Computed values

Calculations on niobium tribromide (NbBr3) (Pmmn) with r2SCAN+rVV10 yield a density ρ of 4.78 g cm⁻³, a formation energy ΔEcp relative to the most competing phases of 59 meV per atom and a cohesion energy of 3.85 eV/atom.

Calculations on PbAs2O6 (P-31m) with GGA-PBEsol yield a density ρ of 6.538 g cm⁻³, a mean distance to the closest neighbouring atom of 1.932 Å, an a of 4.925 Å, a lattice constant c of 5.478 Å and a ⟨d⟩ from the Pb site to its 6 NNs of 2.537 Å. Experiment gives it a density of 6.42 g/cm³ (288 K, specific gravity 15/15 C, crystalline salt) and a = 4.87, c = 5.49 Å (PbSb2O6 type).

With GGA-PBEsol, we obtain for YCuTl5 (P4/mmm) (remark: without LO-TO splitting) an ω_max(Γ) of 136 cm-1.

With r2SCAN+rVV10, we obtain for a-TiTaTeOx (Ti:Ta:Te = 23:22:55) (remark: a learned potential made the glass; this method failed its lab check; its conductivities tend to be low) an Allen-Feldman thermal conductivity at 600 K of 0.705 W/(m·K).

With SOGGA, we obtain for the (110) surface plane of Ti-Ni-Al-Bi compound Ti2Ni2AlBi (I-42d) (thickness t = 6.2 Å) a workfunction of 4.10 eV.

With r²SCAN, we obtain for P_Ge-V_Ge in diamond-cubic germanium a pair binding energy for (P_Ge-V_Ge)[0] from P_Ge[+] + V_Ge[-] (energy released on pairing) of 0.78 eV, a pair binding energy for (P_Ge-V_Ge)[-] from P_Ge[+] + V_Ge[2-] (energy released on pairing) of 0.97 eV, a pair binding energy for (P_Ge-V_Ge)[2-] from P_Ge[+] + V_Ge[3-] (energy released on pairing) of 1.16 eV and a pair binding energy for (P_Ge-V_Ge)[3-] from P_Ge[+] + V_Ge[4-] (energy released on pairing) of 1.28 eV.

Calculations on KUO11N3 (C2/c) with r²SCAN yield a computed Eg^dir of 2.95 eV and a computed band gap including spin-orbit coupling of 2.67 eV.

Calculations on SnGeHfO6 (P312) with SOGGA11 yield a Voigt–Reuss–Hill shear modulus of 97.10 GPa, a Young's modulus E in the Hill approximation of 247.1 GPa, a stiffness matrix element C11 of 343.1 GPa, a stiffness matrix element C12 of 145.5 GPa and a stiffness matrix element C13 of 112.4 GPa.